First-principles data

Compound, Symmetry, System, Theory, Result
SnPtSe, "P213, cubic", "temperature: 600, bands: hse06, carriers: holes, doping: 19", perturbation theory (r2SCAN), optical dielectric constant (AMSET input) 21.7
MgCu2SbSe4, "I-42m, tetragonal", -, r2SCAN+rVV10, Cu 3d PDOS at E_F (states/eV/Cu atom) 0.31; Sb 5s PDOS at E_F (states/eV/Sb atom) 0.46; Sb 5p PDOS at E_F (states/eV/Sb atom) 0.050; Se 4p PDOS at E_F (states/eV/Se atom) 0.57
CuAl2-type RhZr2, -, -, r2SCAN, Zr-site V_zz 8.70 ×10²¹ V/m²; Zr-site field-gradient asymmetry parameter 0.82; Zr quadrupolar coupling magnitude 37.0 MHz; highest Zr NQR frequency 10.1 MHz; Rh-site V_zz -8.75 ×10²¹ V/m²; Rh-site field-gradient asymmetry parameter 0.00
NiPd2Pt3, C2/c, -, r2SCAN, shortest Ni–Pd bond length 2.68 Å; shortest Pd–Pt bond length 2.68 Å; shortest Ni–Pt bond length 2.69 Å
V5MgO12, "P1, triclinic", temperature: 300 K, r2SCAN+U, third-order anharmonic force in classically sampled thermal configurations as a percent of the harmonic force 17; percent 4-phonon contribution to τ⁻¹ of heat-carrying phonons 29; off-diagonal contribution to lattice thermal conductivity in percent 25
NbY2KO6, "C2/m, monoclinic", -, HSE06, theoretical E_g 5.35 eV
NiCo4WSi9, "R3m, rhombohedral", "ε_[1-100] = -2.4%, uniaxial", HSE06, theoretical E_g 0.00 eV
Ca5Li2F12, "C2/m, monoclinic", -, r2SCAN, mean Li Bader volume 2.9 Å³; mean Ca Bader volume 11.7 Å³; mean F Bader volume 15.4 Å³